r2SCAN+rVV10 predicts that Fe$_2$Ga$_2$Se$_5$ (P$\bar{3}$m1) has a unit cell volume (9 atoms) of 197.8 Å³.
PET-OMat-S (machine-learned potential) predicts that Sm2Mo2C3 (C2/m) has a unit-cell volume of 219.2 Å³ and a number of formula units Z of 2.
DFT (r2SCAN) predicts that CaPd$_2$Bi (Fm$\bar{3}$m) has a unit cell volume of 325.4 Å³ and a number of formula units Z of 4.
DFT-PBEsol gives CdHgTe$_2$ (P$\bar{4}$m2) a conventional cell volume of 137.7 Å³ and a number of formula units Z of 1.